Calculated properties

* CsK₂LaI₆ in R3, rhombohedral: r2SCAN+rVV10 minimum La–I interatomic distance 3.19 Å, minimum K–I interatomic distance 3.41 Å, minimum Cs–I interatomic distance 3.72 Å
* Rb₂CaCu₂Cl₆ in C2/m, monoclinic: r2SCAN+rVV10 principal component of the electric field gradient at the rubidium site -1.00 ×10²¹ V/m², EFG asymmetry parameter η at the Rb site 0.73, Rb NQCC (absolute value) 3.24 MHz, highest nuclear quadrupole resonance frequency of rubidium 1.76 MHz, principal component of the electric field gradient at the calcium site -0.91 ×10²¹ V/m², EFG asymmetry parameter η at the Ca site 0.60
* NaP15 in P-1, interstitial H, in the growth that favours it most: r2SCAN+rVV10 with HSE06 band edges defect formation energy E^f for a mid-gap Fermi level 0.94 eV
* Sr₃(BO₃)₂ in C2/m, monoclinic: r²SCAN elastic tensor component C44 20.7 GPa, elastic tensor component C55 57.7 GPa, elastic tensor component C66 27.7 GPa, elastic tensor component C15 34.1 GPa, elastic tensor component C25 -2.1 GPa, elastic tensor component C35 -4.0 GPa
* TiFeCoSi in F-43m, cubic: r²SCAN formation enthalpy -0.57 eV per atom
* CdZn₁₉Sn₂₀N₄₀ in P-4, tetragonal: HSE06 formation enthalpy 0.04 eV per atom
* ZrSnF6 in P2/c, Al on Zr's site: r2SCAN+rVV10 with HSE06 band edges (remark: further charges may be stable) ε(0/1-) − E_v 1.56 eV, E_c − ε(0/1-) 3.47 eV
* NiAuSb₂ in P-3m1, trigonal: r²SCAN unscreened free-carrier plasma energy ħω_p 5.97 eV, minimum unscreened plasma energy over polarizations 5.03 eV, lowest plasmon energy 15.43 eV, −ε_1/ε_2 at 633 nm 0.48, solar absorptivity of the opaque material 32 %, light transmittance τ_v of a 10 nm layer 20 %